Calculated properties

C₁₄H₁₄CuN₄O₆ in P1̄; r2SCAN+rVV10; electron band mass 10.00 m_e
Rh₂CaSrN₂ in P4̄m2; r²SCAN; 4d-projected local density of states at the Fermi level per eV per strontium atom 0.19; 3d-projected local density of states at the Fermi level per eV per calcium atom 0.16; 4d-projected local density of states at the Fermi level per eV per rhodium atom 0.60; 2p-projected local density of states at the Fermi level per eV per nitrogen atom 0.28
P-3m1 CaMg2N2(0001) on P42/mnm MgF2(100); r2SCAN+rVV10; work of separation per unit area 0.648 J m-2; minimum interfacial distance 2.00 Å; interface dipole -1.43 eV
Mo₂B(101) on Te₂O₅(001); r2SCAN+rVV10 (remark: this method failed a lab check: work of separation); work of separation per unit area 2.73 J m-2
Ba4MgPu3O12 in C2/m; r²SCAN; energy above the convex hull 19 meV atom⁻¹; cohesive energy (E_coh) 5.85 eV atom⁻¹; ρ 7.82 g/cm3; E_form (SOC) -3.215 eV atom⁻¹
CeAm2O4 in Pbam; r2SCAN+U; magnetization M 2.00 μB per atom
Co3Pt7 in C2/m; r²SCAN; ΔEf -0.12 eV atom⁻¹
C11H13CrNO5S in P-1; r2SCAN+rVV10; energy above the convex hull 327 meV atom⁻¹; cohesive energy (E_coh) 4.72 eV atom⁻¹; ρ 1.67 g/cm3
amorphous Sb37Ge31Te27Se5; r2SCAN+rVV10 (remark: a learned potential made the glass); constant-volume specific heat (harmonic approximation, 100 K) 0.183 J/g·K; constant-volume specific heat (harmonic approximation, 150 K) 0.208 J/g·K; constant-volume specific heat (harmonic approximation, 200 K) 0.219 J/g·K; constant-volume specific heat (harmonic approximation, 250 K) 0.225 J/g·K; constant-volume specific heat (harmonic approximation, 300 K) 0.228 J/g·K; constant-volume specific heat (harmonic approximation, 400 K) 0.231 J/g·K
gadolinium aluminate perovskite in Pnma; r²SCAN; rms vibrational amplitude of Gd in the a direction at 298 K 0.065 Å; Gd rms displacement from equilibrium along b, ⟨u_b²⟩^(1/2), at 298 K 0.061 Å; square root of the c-axis mean-square displacement (MSD) of Gd at 298 K 0.062 Å; rms vibrational amplitude of Al in the a direction at 298 K 0.057 Å; Al rms displacement from equilibrium along b, ⟨u_b²⟩^(1/2), at 298 K 0.055 Å; square root of the c-axis mean-square displacement (MSD) of Al at 298 K 0.056 Å
NiHgBaF₆ in P3̄1c; r2SCAN+U shifted to the HSE06 gap; RI at 589 nm (polarization ⊥ c) 1.58; nc(589 nm) 1.54
MgLu₂Ge₂ in P4/mbm, positive charge carriers (holes); r2SCAN with spin–orbit coupling (remark: The undoped crystal's own electrons and holes change the coefficient by 10 μV/K or more up to 10²¹ per cm³ at 300 K, up to 10²¹ at 600 K and up to 10²¹ at 900 K, and the second set's often at heavier doping and lower temperature too. Those values hang on the overlap, and on giving electrons and holes the same relaxation time. r2SCAN can close a real gap. HSE06 gives these bands no gap); Seebeck coefficient S at room temperature and doping concentration 1e+18 cm⁻³ 3 uV/K; Seebeck coefficient S at room temperature and doping concentration 1e+19 cm⁻³ 3 uV/K; Seebeck coefficient S at room temperature and doping concentration 1e+20 cm⁻³ 3 uV/K; Seebeck coefficient S at room temperature and doping concentration 1e+21 cm⁻³ 2 uV/K
TaNb3Ni2 in Fmm2; r²SCAN (remark: metallic, and in good metals electrons carry most of the heat); Pugh ratio (K/G) 2.90; longitudinal acoustic velocity 5.47 km/s; transverse speed of sound 2.66 km/s; mean sound velocity vm 2.99 km/s; θ_Debye 356 K; lower limit of lattice thermal conductivity 0.96 W/(m·K)
CaIn2S3O in Cm; r²SCAN; lowest q = 0 optical phonon frequency ν_opt (minus sign if imaginary) 77.04 cm-1; average electronic part of the relative permittivity 5.252; n_avg (long-wavelength limit, mean over directions) 2.292
RbCdAsCl6 in P312; r2SCAN+rVV10; magnitude of e²qQ/h at the Cl site 21.9 MHz; highest Cl NQR frequency 12.3 MHz
protactinium tetrachloride(112) slab in I4₁/amd, Cl termination above Cl and Pa, from the bulk band edges; r2SCAN+rVV10; E_vac − E_CBM 4.90 eV
BiCuS2 in Pnma; r2SCAN+rVV10 (remark: without LO-TO splitting); highest phonon wavenumber at q = 0 (without LO–TO splitting) 329 cm-1
K₂Be(SeO₄)₂·2H₂O in P2₁/c; r²SCAN; B0 26 GPa
SiC in P3m1; r²SCAN; Kurtz–Perry effective second-harmonic generation coefficient dKP 6.59 pm/V; maximum SHG coefficient d for parallel pump and harmonic polarizations 9.45 pm/V; Miller's delta 0.038 pm/V
Ru(0001) on ZrO2(001) (baddeleyite structure); r2SCAN+rVV10 (remark: this method failed a lab check: a work of adhesion's change between two substrates); interface separation energy 1.67 J m-2; work of adhesion (lesser of the work of separation and twice the metal surface energy) 1.67 J m-2; Young's contact angle 119 °
V2Cr4Ge3C3 in C2/c; r²SCAN; bulk resistivity times mean free path along the axis where the product is largest 32.9 ×10⁻¹⁶ Ω m²
Ga₅Ag₅Ba₂ in Amm2; r²SCAN; Drude plasma frequency 2.95 eV; r.m.s. Fermi speed 4.67 ×10⁵ m/s; ρ0λ product 28.6 ×10⁻¹⁶ Ω m²; min. plasma freq. 2.67 eV; largest intraband plasma frequency 3.26 eV; ρλ along the most favorable axis 25.8 ×10⁻¹⁶ Ω m²
Al₂IrRh in P4/mmm; r²SCAN; elastic constant C11 374 GPa; elastic constant C12 162 GPa; elastic constant C13 166 GPa; elastic constant C33 367 GPa; elastic constant C44 132 GPa; elastic constant C66 134 GPa
MgHfZn2 in Fm-3m, on the lattice of MgTiZn2; r²SCAN; nearest-neighbor distance averaged over all atoms 2.742 Å; mean distance d_avg of the 8 nearest atoms from the Hf site 2.742 Å
cubic ZrO₂(111) on LaBr₃(101̄0); r2SCAN+rVV10; work of separation per unit area 0.19 J m-2; minimum interfacial distance 2.96 Å; interface dipole 0.50 eV
C₁₅H₁₂AgF₃N₄O₃S in P1̄; r2SCAN+rVV10; fluorine 2p occupation number per atom 5.1; occupied F 2p band center relative to the valence band maximum -6.71 eV
Zn₄Ni₁₅Ge in P4/mmm; r2SCAN with spin–orbit coupling; magnetocrystalline anisotropy constant 0.055 MJ/m³; magnetic anisotropy ΔE 0.0051 meV per magnetic atom; μ₀H_a 0.42 T; hardness parameter κ 0.79; upper limit of the energy product 22 kJ/m³; spin magnetization 0.34 T
Zn₂GeSiP₄ in I4̄, neutral Zn vacancy, Wyckoff position 2a at (0, 0, 0), Zn-rich limit; r²SCAN; defect formation enthalpy ΔHf 3.42 eV
Ga₂Co₃CrV₂ in Pn3̄m; r2SCAN with spin–orbit coupling; spin magnetization 0.12 T
Hf2TaRh in P4/mmm; r²SCAN; perceptual lightness L* 80; a* coordinate in CIELAB color space -1; color parameter b* 11; chroma C* 11
Sr4SnSe5 in I4; r2SCAN+rVV10 shifted to the HSE06 gap; RI at 589 nm (polarization ⊥ c) 2.65; nc(589 nm) 3.07
Rh2S3 in R-3c, at 300 K; r²SCAN; phonon frequency below which 50% of the heat is carried for a grain size of 100 nm 105 cm-1; phonon frequency below which 90% of the heat is carried for a grain size of 100 nm 171 cm-1